First-principles data

Formula	Symmetry	System	Theory	Mean relative phonon linewidth at 300 K (BTE, machine-learning potential) [%]
Tl2GaGeAs3O12	P213, #198	temperature: 300	Boltzmann equation in PET-MAD, on a structure that the potential relaxed and DFT didn't	36.18